Simulation summary

formula  symmetry  case  theory  result
Sn3SiGe4  Amm2  +0.5% biaxial strain in the (100) plane  GGA-PBEsol  minimum optical phonon frequency ω_min at the Γ point (imaginary modes negative) 39.53 cm-1
ordered In0.6Ga0.4N  I-4m2, tetragonal  -  GGA-PBEsol  minimum optical phonon frequency ω_min at the Γ point (imaginary modes negative) 82.59 cm-1; directionally averaged lattice thermal conductivity κL at room temperature 66.62 W m⁻¹ K⁻¹; κL perpendicular to c at room temperature 77.88 W m⁻¹ K⁻¹; direction-averaged lattice contribution to the thermal conductivity at room temperature with every element isotopically pure 69.57 W m⁻¹ K⁻¹
Ba2Ag2SeTeF2  P4mm, tetragonal  +1.5% (100) biaxial strain  GGA-PBEsol  minimum optical phonon frequency ω_min at the Γ point (imaginary modes negative) 41.27 cm-1
Ni6SiAs  P4/mmm, tetragonal  -  GGA-PBEsol  minimum optical phonon frequency ω_min at the Γ point (imaginary modes negative) 127.3 cm-1
Al4S4TeSe  Cm  -4.5% biaxial strain in the (100) plane, other dimensions held  rVV10  minimum optical phonon frequency ω_min at the Γ point (imaginary modes negative) 46.42 cm-1
Ru2PdPtO8  Immm, orthorhombic  -  r²SCAN  minimum optical phonon frequency ω_min at the Γ point (imaginary modes negative) -94.45 cm-1
BiGaSe3  R3m, rhombohedral  -  rVV10  minimum optical phonon frequency ω_min at the Γ point (imaginary modes negative) 16.96 cm-1
RhCo2Sn  P4/mmm, tetragonal  -  r²SCAN  minimum optical phonon frequency ω_min at the Γ point (imaginary modes negative) 116.5 cm-1
RbUF6  R-3, rhombohedral  -  SevenNet-0 (machine-learned potential)  minimum optical phonon frequency ω_min at the Γ point (imaginary modes negative) 53.43 cm-1
LaSr2Ca3  P4/mmm  -  GGA-PBEsol  minimum optical phonon frequency ω_min at the Γ point (imaginary modes negative) 44.47 cm-1
Ca2La4Sn2ON  I4/mmm, tetragonal  -  GGA-PBEsol  minimum optical phonon frequency ω_min at the Γ point (imaginary modes negative) 57.38 cm-1
La2AsTe  P4/mmm, tetragonal  -  PET-OMat-S (machine-learned potential)  minimum optical phonon frequency ω_min at the Γ point (imaginary modes negative) 60.83 cm-1